## HfC/β-Ga2O3(010) interface
r²SCAN results
γ_int: -0.65 J m-2

## monoclinic Ni3Rh2Se8 (space group C2/m)
r²SCAN results
electronic density of states at the Fermi level N(EF): 0.39 per eV per atom